Simulation summary

r2SCAN+rVV10 shifted to the HSE06 gap gives monoclinic Co4Cs7Se8 in #15 a theoretical onset above band gap of 0.25 eV, an onset of direct absorption at 10 per μm of 1.93 eV, a direct absorption at 589 nm of 8.9 per μm and an efficiency of an ideal solar cell 0.5 μm thick by direct absorption of 21.0 %.

r2SCAN+SOC predicts that hexagonal AuGeSc in #186 (remark: The undoped crystal's own electrons and holes change the coefficient by 10 μV/K or more up to 10²⁰ per cm³ at 300 K, up to 10²⁰ at 600 K and up to 10²⁰ at 900 K, and the second set's often at heavier doping and lower temperature too. Those values, of which some even have their sign reversed, hang on the overlap, and on giving electrons and holes the same relaxation time. r2SCAN can close a real gap. HSE06 gives these bands no gap) has a undoped conductivity over relaxation time (a, 300 K) of 33 ×10¹⁸ per Ω m s, a undoped conductivity over relaxation time (a, 600 K) of 39 ×10¹⁸ per Ω m s, a undoped conductivity over relaxation time (a, 900 K) of 46 ×10¹⁸ per Ω m s, a undoped conductivity over relaxation time (c, 300 K) of 13 ×10¹⁸ per Ω m s, a undoped conductivity over relaxation time (c, 600 K) of 17 ×10¹⁸ per Ω m s and a undoped conductivity over relaxation time (c, 900 K) of 22 ×10¹⁸ per Ω m s.

r²SCAN predicts that tetragonal ordered Ga0.5Al0.5Se in #140 has a distance to the next valence band of 0.67 eV.

r²SCAN predicts that cubic HfNaO6SbSr in #216 has a formation energy of -2.71 eV per atom.